Pt2HfGe (Cmcm) by r2SCAN => DOS at the Fermi level 0.42 per eV per atom
monoclinic Sr2MgCu6Zn (C2/m, monoclinic) by r2SCAN => optical reflectivity R at 450 nm 55 %, optical reflectivity R at 550 nm 69 %, optical reflectivity R at 633 nm 73 %, optical reflectivity R at 650 nm 73 %
Ra2Cu2ThSe5 (C2/m) by r²SCAN+rVV10 => mean atomic volume 27.4 Å³/atom
Li2GaBS4 (I-4), on the lattice of Li2ScBS4 by PBEsol => calculated VBM–CBM gap 3.23 eV
SrZrSi3O9 (P-6c2), at 600 K by r2SCAN => 50% thermal conductivity accumulation frequency 57 cm-1, 90% thermal conductivity accumulation frequency 390 cm-1
triclinic LiCuInAlTeS3 (P1, triclinic) by PET-OMAD-S+D3(BJ) (machine-learned potential) => B0 57 GPa
monoclinic MgHgCd2Te4 (Cm, monoclinic) by AM05 => formation energy per atom -0.45 eV atom⁻¹
huntite-type TbGa3(BO3)4 by r2SCAN => electron occupation of the 5d subshell per terbium atom 1.1, DOS-weighted average of E − E_VBM over occupied Tb 5d states -3.15 eV, electron occupation of the 4s subshell per gallium atom 0.5, DOS-weighted average of E − E_VBM over occupied Ga 4s states -6.63 eV, electron occupation of the 4p subshell per gallium atom 0.8, DOS-weighted average of E − E_VBM over occupied Ga 4p states -4.47 eV
orthorhombic C5H4ClN3O2 (Pnma, orthorhombic) by r²SCAN+rVV10 => distance to the convex hull 429 meV per atom, E_coh 4.76 eV atom⁻¹, mass density 1.86 g/cm3
Cs2Nb2TeSSe4 (P1) by PET-MAD-S 1.6 (machine-learned potential) => lowest Γ-point phonon frequency excluding acoustic modes (imaginary reported as negative) 35.63 cm-1
monoclinic BaFe2S3 (Pm, monoclinic) by r²SCAN and PBEsol+U => strongest IR peak position 251 cm-1, infrared intensity IIR of the strongest IR-active phonon 323 km/mol, total intensity of the IR-active modes 1328 km/mol
CdSb2 (I4122) by the RPA on formation and cohesion (on r²SCAN's orbitals) => RPA cohesive energy 2.19 eV atom⁻¹, RPA formation energy -0.027 eV atom⁻¹
orthorhombic V4O9 (Pnma, orthorhombic) by r2SCAN => calculated VBM–CBM gap 0.00 eV
orthorhombic Ag2O3 (Fdd2, orthorhombic), W_Ag center, sublattice concentration 1/12 by HSE06 => calculated max. energy gap near EF 1.194 eV, calculated occupied-unoccupied gap 0.000 eV
AlAsSb (37.5% Sb)/InP heterostructure (substrate: InP(001)) by HSE06 with spin–orbit coupling => conduction band lineup (InP measured from AlAs0.625Sb0.375) -0.530 eV, valence band lineup (AlAs0.625Sb0.375 measured from InP) 0.392 eV, calculated bandgap of AlAs0.625Sb0.375 1.523 eV, calculated bandgap of InP 1.384 eV
Mn3HgTe4 (R3m) by PBEsol (remark: not the ground state) => mean atomic volume 31.3 Å³/atom